First-principles data

Sc6Fe2Ga (Immm, #71) / r2SCAN + SOC / magnetic polarization J (spin only): 0.13 T
Rb3Cr(O2)4 (I-42m, #121) / r2SCAN + SOC / magnetic polarization J (spin only): 0.06 T
Pd12Pt3Au (P4/mmm, #123) / r2SCAN + SOC / magnetic polarization J (spin only): 0.24 T